First-principles data

When PbCsI₂Br perovskite in P4/mmm is calculated with MACE-MPA-0 (machine-learned potential), the volume of the conventional unit cell is 247.8 Å³, the number of atoms in the cell is 5 and the volume per atom is 49.55 Å³.
When Na2AgTlF6 in R3 is calculated with PET-OMat-S (machine-learned potential), the unit cell volume (hexagonal axes, Z = 3) is 478.9 Å³.
We ran r2SCAN meta-GGA on Zn₉Mg₂Ca in C2/m and found that its cell volume V (Z = 2) is 395.2 Å³.
When Ga2Se3 in C2/m is calculated with rVV10, the unit cell volume is 517.7 Å³ and the number of atoms in the cell is 20.